First-principles data

At the r2SCAN level, tetragonal SrAg2PbS4 (space group I-42m, no. 121) (under uniaxial strain of +1.5% in the [100] direction, other dimensions fixed) shows a density of states within about 0.2 eV of the Fermi energy of 0.572 states/eV per atom, an energy relative to the unstrained structure of 2.011 meV atom⁻¹ and a uniaxial stress (tension positive) of 1.684 GPa.
According to r2SCAN, rhombohedral Sr2MgAl (space group R3m, no. 160) (at the lattice parameters of Sr2MgZn) has a density of states within about 0.2 eV of the Fermi energy of 0.929 states/eV per atom, a ⟨vF⟩ of 3.603 10⁵ m/s, a ħω_p (directional average) of 3.416 eV, a Drude ħω_p (ab-plane component) of 3.193 eV, an intraband plasma frequency ωp (E ∥ c) of 3.822 eV and a product of resistivity and electron mean free path, averaged over directions of 18.96 10⁻¹⁶ Ω m².